DFT results

Compound, Symmetry, Theory, Result
CdCsAsO₄, "P2₁/m, #11", DFT (r2SCAN), "rms displacement at 298 K (Cs, a) 0.176 Å; rms displacement at 298 K (Cs, b) 0.146 Å; rms displacement at 298 K (Cs, c) 0.122 Å; rms displacement at 298 K (Cd, a) 0.099 Å; rms displacement at 298 K (Cd, b) 0.124 Å; rms displacement at 298 K (Cd, c) 0.120 Å"
Al₂MgTe₄, "I422, #97", TPSS, density of states within about 0.2 eV of the Fermi level 0.065 states/eV per atom